- Ca5Ge2N6 in C2/c: DFT-r2SCAN field gradient Vzz (Ge) 7.56 ×10²¹ V/m², field gradient's asymmetry (Ge) 0.95, quadrupole coupling size (Ge) 35.8 MHz, highest NQR line (Ge) 5.51 MHz
- ScZr3Ni8 in R3m: DFT-r2SCAN field gradient Vzz (Sc) -0.47 ×10²¹ V/m², field gradient's asymmetry (Sc) 0.00, quadrupole coupling size (Sc) 2.51 MHz, highest NQR line (Sc) 0.537 MHz